| Formula | Symmetry | Method | Result |
|---|---|---|---|
| La2PtZn2 | C2/m | DFT-r2SCAN | DOS at the Fermi level (SOC included) 0.84 per eV per atom; cohesive energy per atom with spin-orbit coupling (SOC) 3.85 eV atom⁻¹ |
| Bi1 Cu2 F6 | #12 | DFT-r2SCAN | DOS at the Fermi level (SOC included) 0.35 per eV per atom |
| MgAgAu2Zn2 | P-3m1 | DFT-r2SCAN | DOS at the Fermi level (SOC included) 0.24 per eV per atom |
| Co1 Ir1 | #8 | DFT-r2SCAN | DOS at the Fermi level (SOC included) 0.91 per eV per atom; cohesive energy per atom with spin-orbit coupling (SOC) 5.49 eV atom⁻¹ |
| TiCrIr6 | P-6m2 | DFT-r2SCAN | DOS at the Fermi level (SOC included) 0.59 per eV per atom; cohesive energy per atom with spin-orbit coupling (SOC) 6.29 eV atom⁻¹ |
| B1 Ir3 Sc1 | #221 | DFT-r2SCAN | DOS at the Fermi level (SOC included) 0.43 per eV per atom; cohesive energy per atom with spin-orbit coupling (SOC) 6.54 eV atom⁻¹ |
| Au4 Hf3 | #139 | DFT-r2SCAN | DOS at the Fermi level (SOC included) 0.33 per eV per atom |
| Ag2 Au2 Sb1 | #127 | DFT-r2SCAN | DOS at the Fermi level (SOC included) 0.33 per eV per atom |
| Au6 Ca3 Cu1 Ge4 | #44 | DFT-r2SCAN | DOS at the Fermi level (SOC included) 0.34 per eV per atom |
| ScHf5Zr3 | P63/mcm | DFT-r2SCAN | DOS at the Fermi level (SOC included) 0.56 per eV per atom; cohesive energy per atom with spin-orbit coupling (SOC) 5.65 eV atom⁻¹ |
| Ge2 Sn1 Y2 | #65 | DFT-r2SCAN | DOS at the Fermi level (SOC included) 0.45 per eV per atom |
| Fe1 Te2 Zr1 | #53 | r2SCAN+rVV10 | DOS at the Fermi level (SOC included) 0.48 per eV per atom |
| Br8 Co2 Cs1 Hg1 | #148 | r2SCAN+U+rVV10 | DOS at the Fermi level (SOC included) 0.95 per eV per atom |
| Ge2 Te3 | #162 | r2SCAN+rVV10 | DOS at the Fermi level (SOC included) 0.39 per eV per atom |
| shandite-type Rh3Pb2Se2 | - | DFT-r2SCAN | DOS at the Fermi level (SOC included) 0.43 per eV per atom |
| Ir1 Pd2 Se2 | #72 | DFT-r2SCAN | DOS at the Fermi level (SOC included) 0.38 per eV per atom |
| Au1 La1 Ni4 | #216 | DFT-r2SCAN | DOS at the Fermi level (SOC included) 0.81 per eV per atom |
| Hf1 Sb1 Ti2 | #63 | DFT-r2SCAN | DOS at the Fermi level (SOC included) 0.42 per eV per atom |
| La1 Pd1 Sn3 | #31 | DFT-r2SCAN | DOS at the Fermi level (SOC included) 0.25 per eV per atom |
| In1 Mg4 Sn3 Sr2 | #115 | DFT-r2SCAN | DOS at the Fermi level (SOC included) 0.21 per eV per atom |
| ordered Hf1.5Ti0.5Ru | #123 | DFT-r2SCAN | DOS at the Fermi level (SOC included) 0.68 per eV per atom; cohesive energy per atom with spin-orbit coupling (SOC) 6.38 eV atom⁻¹ |
| HfMn4In | F-43m | DFT-r2SCAN | DOS at the Fermi level (SOC included) 0.76 per eV per atom |
| Ba1 Bi2 Zr1 | #166 | r2SCAN+rVV10 | DOS at the Fermi level (SOC included) 0.26 per eV per atom |
| Ge2 La1 Nb1 Ta1 | #119 | DFT-r2SCAN | DOS at the Fermi level (SOC included) 0.33 per eV per atom |
| Eu3 Ir1 O7 | #63 | DFT-r2SCAN | DOS at the Fermi level (SOC included) 0.59 per eV per atom |
| Ca1 Rh6 Sb3 Si1 | #187 | DFT-r2SCAN | DOS at the Fermi level (SOC included) 0.38 per eV per atom |
| Au9 Bi2 La1 | #166 | DFT-r2SCAN | DOS at the Fermi level (SOC included) 0.35 per eV per atom |
| C3 Nb2 Sn3 V4 | #15 | DFT-r2SCAN | DOS at the Fermi level (SOC included) 0.52 per eV per atom |
| Pt3Sb | I4/mmm | DFT-r2SCAN | DOS at the Fermi level (SOC included) 0.18 per eV per atom |
| Fe1 Ir2 Pd1 | #166 | DFT-r2SCAN | DOS at the Fermi level (SOC included) 1.10 per eV per atom |
| Bi1 Ir2 Y5 | #140 | DFT-r2SCAN | DOS at the Fermi level (SOC included) 0.77 per eV per atom |
| In2 Ni1 Sn4 Y2 | #65 | DFT-r2SCAN | DOS at the Fermi level (SOC included) 0.43 per eV per atom |